DFT results

[PET-MAD-S 1.6 (machine-learned potential)] Cd3 S2 Te3 Zn2 (space group Imm2, #44): unit-cell volume = 565.9 Å³, number of formula units Z = 2
[DFT-LDA] B2 P3 Sc1 (space group Cmcm, #63): unit-cell volume = 323.0 Å³, number of formula units Z = 4
[r2SCAN+rVV10] Ag1 I2 Na1 (space group P4/mmm, #123): unit-cell volume (4 atoms) = 119.2 Å³
[vdW-DF2] Ag2 Ge1 Te4 Zn1 (space group I4̄2m, #121): unit-cell volume = 558.0 Å³, number of atoms in the cell = 16, volume per atom = 34.88 Å³